Zr2GeSbTe2 (P-4m2) by rev-vdW-DF2 => cell volume (6 atoms) 139.6 Å³
FeSi-type RuSi by MACE-MPA-0 (machine-learned potential) => conventional cell volume (Z = 4) 105.3 Å³
Lu<sub>3</sub>C<sub>2</sub> (P-3m1, trigonal) by HSE06 => cell volume V 98.18 Å³, number of atoms in the cell 5, volume per atom 19.64 Å³
TiWAl4 (F-43m) by PBE => cell volume (Z = 4) 367.5 Å³
AgAlTe2 (I-42d) by r2SCAN+SOC => unit cell volume 491.9 Å³, number of formula units Z 4, volume per atom 30.74 Å³
BaAgS<sub>2</sub> (P4/mmm, tetragonal) by HSEsol => conventional cell volume 100.4 Å³, number of formula units Z 1
LaGd<sub>5</sub>IrSe<sub>2</sub> (Amm2, orthorhombic) by PBEsol => unit cell volume 440.7 Å³, number of atoms in the cell 18
CsRbV2F8 (P4/nmm) by PBE+U => unit cell volume (24 atoms) 416.9 Å³
Ag<sub>2</sub>VI<sub>3</sub>O<sub>11</sub> (Pbca, orthorhombic) by PBE+D3 => unit cell volume 1945 Å³, number of atoms in the cell 136
PbGeSi (C2) by vdW-DF-C09 => cell volume (Z = 4) 328.5 Å³
3C-SiC (F-43m, cubic) by PET-OMAD-S (machine-learned potential) => unit cell volume 82.76 Å³, number of formula units Z 4
LiAgH2F4 (P2/m) by vdW-DF2 => cell volume 92.36 Å³, number of formula units Z 1
SnGe (P3m1) by PET-OMat-S (machine-learned potential) => volume of the conventional unit cell 241.5 Å³, number of formula units Z 4
Cs<sub>2</sub>CuGaAt<sub>6</sub> (Cm, monoclinic) by r2SCAN+rVV10 => conventional cell volume (20 atoms) 874.6 Å³
AlGa<sub>2</sub>B<sub>3</sub>N<sub>6</sub> (P31m, trigonal) by PET-OMat-S (machine-learned potential) => cell volume 103.8 Å³, number of formula units Z 1
ordered SnTe<sub>0.5</sub>S<sub>0.5</sub> (P4/mmm, tetragonal) by MACE-MPA-0 (machine-learned potential) => volume of the conventional unit cell 116.5 Å³, number of atoms in the cell 4